Formula  Symmetry  Method  Volume of the unit cell [Å³]  Number of formula units Z
L10 PdPt  P4/mmm  r2SCAN meta-GGA  30.18  1